| Compound | Space group | Method | Elastic constant C11 [GPa] | Elastic constant C12 [GPa] | Elastic constant C13 [GPa] | Elastic constant C22 [GPa] | Elastic constant C23 [GPa] | Elastic constant C33 [GPa] |
|---|---|---|---|---|---|---|---|---|
| C12H8MnN8 | P21, No. 4 | r2SCAN+rVV10 | 26.9 | 18.0 | 7.9 | 31.2 | 7.2 | 32.9 |